Computed values

Pd21Ge8 (I41/a, #88) by r2SCAN+rVV10 -> cell volume (116 atoms) 1717 Å³
Rb2SrTc2O5F2 (I4/mmm, #139) by r2SCAN meta-GGA -> cell volume (Z = 2) 348.0 Å³
MoAgZn2 (P4/mmm, #123) by DFT (PBEsol) -> cell volume 58.62 Å³, number of atoms in the cell 4
Ca2SnO4 (calcium orthostannate) (Pbam, #55) by MACE-MPA-0 (machine-learned potential) -> cell volume 189.1 Å³, number of atoms in the cell 14